First-principles data

Sr2CuReO6 (space group C2/m) by DFT-r2SCAN → calculated smallest direct gap 0.29 eV, calculated band gap with SOC 0.19 eV
Ag2ZnGeTe4 (space group I-42m, #121) by DFT-HSE06 → calculated smallest direct gap 0.34 eV
Tl3AgBe2F8 (space group P-3m1, #164) by DFT-HSE06 → calculated smallest direct gap 4.98 eV, calculated band gap with SOC 4.83 eV, calculated spin-orbit-corrected direct band-gap energy 4.83 eV
Y4Te3S3 (space group R3m) by HSE06+D3 → calculated smallest direct gap 1.51 eV, calculated band gap with SOC 0.65 eV, density 5.08 g/cm^3, ΔE vs. competing phases 176 meV/atom